compound & space group & case & theory & remark & result \\
\hline
NaO3RbZr & C2/c & - & r2SCAN & - & magnitude of C_Q(Na) 0.850 MHz; highest zero-field quadrupole resonance frequency of the Na nuclei 0.462 MHz; V_zz(Zr) -5.18 ×10²¹ V/m²; EFG asymmetry parameter η at the Zr site 0.93; magnitude of C_Q(Zr) 22.1 MHz; highest zero-field quadrupole resonance frequency of the Zr nuclei 5.91 MHz \\
MgZn3S4 & C2/m & - & LDA & doubtful: it includes the strain energy of another functional's geometry & formation energy per atom -0.85 eV per atom \\
Ca2InPt2 & Immm & - & r2SCAN & - & computed E_gap with SO coupling 0.00 eV \\
InGa2Sb3 & Cc & Mg on Ga's site, site 4a at 0.5 0.25 1.0 & r²SCAN+rVV10 with HSE06 band edges & - & (0/-) CTL above the VBM 0.01 eV; (0/-) CTL below the CBM 0.63 eV \\
Hf2MoN6Zr3 & P-62m & - & PBEsol & - & lowest zone-center optical phonon frequency (negative if imaginary) 148.7 cm^-1; 300 K lattice-scattering resistivity in the basal plane 62.20 μΩ cm; c-axis ρ_e-ph at room temperature 20.06 μΩ cm; electron-phonon coupling strength λ 0.489; conduction-electron mean free path at room temperature 4.126 nm \\
GeSi15 & P1 & - & r2SCAN & - & atomic volume 20.3 A^3/atom \\
Cd3Zn2Se2Te3 & R3m & (11-20) surface, 8.7 Å film & HSE06 & - & E_surf 0.25 J m⁻² \\
tetragonal dititanium nitride (210)/tetragonal copper dialuminide (101) interface & - & - & r²SCAN+rVV10 & - & separation work 3.24 J m⁻²; minimum distance across the interface d_min 2.03 Å; work function of the film minus that of the substrate -0.75 eV \\